Computed values

Task: estimate the DFT (r2SCAN) result for Al3Ge2Ni5 [Cmcm, #63].
Answer: hyperbolic bandwidth 0.00 eV and ⟨ε2^inter⟩ (800–2500 nm) 30

Q: What does DFT (r2SCAN) give for RhTa5 [C2/m, #12]?
A: The hyperbolic bandwidth is 0.00 eV and the ⟨ε2^inter⟩ (800–2500 nm) is 49.

Task: estimate the r2SCAN+rVV10 result for NbTe4 [P4/mcc, #124].
Answer: hyperbolic bandwidth 0.01 eV and ⟨ε2^inter⟩ (800–2500 nm) 12

Task: estimate the DFT (r2SCAN) result for Sc5Se4Zn [I4/m, #87].
Answer: hyperbolic bandwidth 0.00 eV and ⟨ε2^inter⟩ (800–2500 nm) 26

Task: estimate the DFT (r2SCAN) result for CuLa2Ru [Amm2, #38].
Answer: hyperbolic bandwidth 0.00 eV and ⟨ε2^inter⟩ (800–2500 nm) 40

Q: What does DFT (r2SCAN) give for Ca3Pd2Zn9 [Immm, #71]?
A: The hyperbolic bandwidth is 0.00 eV and the ⟨ε2^inter⟩ (800–2500 nm) is 49.

Task: estimate the r2SCAN+rVV10 result for Ba2NNiSb [P4/mmm, #123].
Answer: hyperbolic bandwidth 1.85 eV and ⟨ε2^inter⟩ (800–2500 nm) 3.2

Task: estimate the DFT (r2SCAN) result for Ni2Zn3Zr3 [P-62m, #189].
Answer: hyperbolic bandwidth 0.00 eV and ⟨ε2^inter⟩ (800–2500 nm) 35

Q: What does DFT (r2SCAN) give for CaLaPd2Zn2 [P-3m1, #164]?
A: The hyperbolic bandwidth is 0.00 eV and the ⟨ε2^inter⟩ (800–2500 nm) is 33.

Q: What does DFT (r2SCAN) give for LaNiPtZn [R3m, #160]?
A: The hyperbolic bandwidth is 0.00 eV and the ⟨ε2^inter⟩ (800–2500 nm) is 35.

Q: What does DFT (r2SCAN) give for AgPt12Sn3 [P4/mmm, #123]?
A: The hyperbolic bandwidth is 0.00 eV and the ⟨ε2^inter⟩ (800–2500 nm) is 39.

Q: What does r2SCAN+rVV10 give for Hg2InCl [Cmcm]?
A: The hyperbolic bandwidth is 0.52 eV and the ⟨ε2^inter⟩ (800–2500 nm) is 1.7.

Task: estimate the DFT (r2SCAN) result for Mg8Ni4Y [I4/mmm, #139].
Answer: hyperbolic bandwidth 0.00 eV and ⟨ε2^inter⟩ (800–2500 nm) 44

Task: estimate the DFT (r2SCAN) result for TaNbB3 [Cmcm].
Answer: hyperbolic bandwidth 0.00 eV and ⟨ε2^inter⟩ (800–2500 nm) 45

Task: estimate the DFT (r2SCAN) result for Ca6Al2N [I4/mmm].
Answer: hyperbolic bandwidth 0.00 eV and ⟨ε2^inter⟩ (800–2500 nm) 4.6

Q: What does DFT (r2SCAN) give for Ag4Al5 [Cm, #8]?
A: The hyperbolic bandwidth is 0.00 eV and the ⟨ε2^inter⟩ (800–2500 nm) is 64.